C1 Ge1 N1 V3 in #164 by r²SCAN → density 6.37 g/cm³
Ba-Mg-Ga compound BaMg$_2$Ga$_3$ in #63 by r²SCAN → density 4.48 g/cm³
Na1 Si1 Te2 in #2 by r²SCAN+rVV10 → density 4.01 g/cm³, energy above competing phases 0 meV/atom, cohesive energy 3.27 eV/atom
glassy (HfO$_2$)$_{0.458}$(Al$_2$O$_3$)$_{0.205}$(SiO$_2$)$_{0.337}$ by r²SCAN+rVV10 (remark: a learned potential made the glass) → density 5.404 g/cm³, Young's modulus 110.971 GPa, mean coordination of the cations 4.995, mean bond length 1.902 Å, formation energy -3.310 eV/atom
manganese palladium hydride (Mn$_2$Pd$_2$H) in #64 by r²SCAN → density 8.58 g/cm³, cohesive energy 3.75 eV/atom, states at Fermi level 0.269 per eV per atom
glassy (HfO$_2$)$_{0.829}$(ZrO$_2$)$_{0.135}$(Y$_2$O$_3$)$_{0.036}$ by r²SCAN+rVV10 (remark: a learned potential made the glass) → density 8.628 g/cm³, Young's modulus 146.429 GPa, mean coordination of the cations 6.378, mean bond length 2.121 Å, formation energy -3.731 eV/atom
Ca1 F4 La1 Lu1 O2 in #156 by r²SCAN → density 6.11 g/cm³, energy above competing phases 40 meV/atom, cohesive energy 6.31 eV/atom
glassy (In$_2$O$_3$)$_{0.527}$(ZnO)$_{0.473}$ by r²SCAN+rVV10 (remark: a learned potential made the glass) → density 6.632 g/cm³, Young's modulus 108.460 GPa, mean coordination of the cations 5.261, mean bond length 2.122 Å, formation energy -1.709 eV/atom
Ba24Sc23GaO60 in Pm by r²SCAN → density 5.29 g/cm³, energy above competing phases 25 meV/atom, cohesive energy 6.30 eV/atom
S4 Sb3 in #12 by r²SCAN+rVV10 → density 4.36 g/cm³, energy above competing phases 87 meV/atom, cohesive energy 3.17 eV/atom, states at Fermi level 0.10 per eV per atom
titanium molybdenum chromium boride (Ti$_2$MoCrB$_8$) in #160 by r²SCAN → density 5.37 g/cm³, energy above competing phases 21 meV/atom, cohesive energy 6.40 eV/atom, states at Fermi level 0.30 per eV per atom
La10 O3 Si8 in #191 by r²SCAN → density 5.65 g/cm³, energy above competing phases 8 meV/atom, cohesive energy 5.54 eV/atom, states at Fermi level 0.50 per eV per atom
cobalt iron nitride (CoFe$_3$N$_4$) in #38 by r²SCAN → density 6.289 g/cm³, mean distance to the nearest neighbour 1.809 Å
glassy Si$_{0.71}$Mg$_{0.29}$O$_{0.437}$N$_{0.849}$ by r²SCAN+rVV10 (remark: a learned potential made the glass) → density 2.954 g/cm³, Young's modulus 186 GPa, mean coordination of the cations 4.23, mean bond length 1.844 Å, formation energy -1.72 eV/atom
glassy (SiO$_2$)$_{0.864}$(Al$_2$O$_3$)$_{0.136}$ by r²SCAN+rVV10 (remark: a learned potential made the glass) → density 2.289 g/cm³, Young's modulus 69.729 GPa, mean coordination of the cations 3.995, mean bond length 1.645 Å, formation energy -2.977 eV/atom
tin niobium oxide (SnNbO$_3$) in #2 by r²SCAN+rVV10 → density 5.38 g/cm³, energy above competing phases 148 meV/atom, cohesive energy 5.98 eV/atom
potassium magnesium bismuth selenide (KMg$_2$BiSe) in #14 by r²SCAN+rVV10 → density 4.20 g/cm³, energy above competing phases 77 meV/atom, cohesive energy 2.85 eV/atom
Zr6TlAl6C9Sb2 in R-3m, no spin by r²SCAN+rVV10 → density 5.98 g/cm³, cohesive energy 6.28 eV/atom, states at Fermi level 0.183 per eV per atom
glassy Sb$_{53}$Te$_{27}$Se$_{20}$ by r²SCAN+rVV10 (remark: a learned potential made the glass) → density 5.809 g/cm³, Young's modulus 24.378 GPa, mean coordination 2.737, mean bond length 2.834 Å, formation energy -0.026 eV/atom
Cu1 Mg1 O6 Sn1 V1 in #14 by r²SCAN+U → density 5.01 g/cm³
Li4Cu2NbVS8 in P-4m2 by HSE06 → density 2.32 g/cm³, energy above competing phases 27 meV/atom
pyrite-type magnesium peroxide by r²SCAN → density 3.33 g/cm³, energy above competing phases 120 meV/atom, cohesive energy 4.33 eV/atom; vs experiment: density 3.3 g/cm³, cohesive energy 4.388 eV per atom (single crystal, atomization enthalpy at 298.15 K)
AgNi2PdO4 in C2/m by r²SCAN → density 7.49 g/cm³, energy above competing phases 15 meV/atom, cohesive energy 4.29 eV/atom, states at Fermi level 0.31 per eV per atom
Ga2 Ge1 O8 Si1 Sr1 in #2 by r²SCAN → density 4.01 g/cm³, energy above competing phases 24 meV/atom, cohesive energy 5.45 eV/atom
La2Rh3Au4 in Fmmm by r²SCAN (remark: elastically unstable) → density 13 g/cm³
As2 Mg1 O6 Ti1 in #156 by r²SCAN → density 3.90 g/cm³, energy above competing phases 119 meV/atom, cohesive energy 5.07 eV/atom
calcium indium arsenide (CaIn$_2$As) in #123 by r²SCAN → density 5.786 g/cm³, mean distance to the nearest neighbour 3.072 Å, lattice constant a 4.344 Å, lattice constant c 5.240 Å, mean distance from the As site to its 12 nearest neighbours 3.293 Å
CoFeF4 in Pnc2 by r²SCAN+U → density 4.44 g/cm³
C$_{22}$H$_3$ in #2 by r²SCAN+rVV10 → density 2.16 g/cm³, energy above competing phases 40 meV/atom, cohesive energy 7.06 eV/atom, states at Fermi level 0.00 per eV per atom
ordered BeTe$_{0.75}$Se$_{0.25}$ in #215 by r²SCAN+rVV10 → density 4.91 g/cm³, energy above competing phases 29 meV/atom, cohesive energy 3.77 eV/atom
MnAl3 in P-1 by r²SCAN → density 3.75 g/cm³, energy above competing phases 90 meV/atom, cohesive energy 3.63 eV/atom, states at Fermi level 0.35 per eV per atom; vs experiment: MnAl3 (phase not stated): density 3.896 g/cm³ (X-ray)
mercury nickel oxide (HgNi$_3$O$_4$) in #47 by r²SCAN+U → density 8.65 g/cm³, energy above competing phases 184 meV/atom, states at Fermi level 0.01 per eV per atom